DFT results

1. Sc5SiSe4 (I4/m), (100) surface, ending in ScSe over ScSi: r2SCAN workfunction 3.3 eV
2. chalcopyrite ZnGeAs2, Nb_Ge, 1/10 substitution: r2SCAN net μ_spin per cell 1 μB, max. atomic spin moment m_s 0.650 μB
3. hexagonal MoGaAl4 (P6322): r2SCAN mean atomic volume 15 A^3/atom
4. trigonal Sc18Hf4Zn41 (P3): r2SCAN E-modulus 141 GPa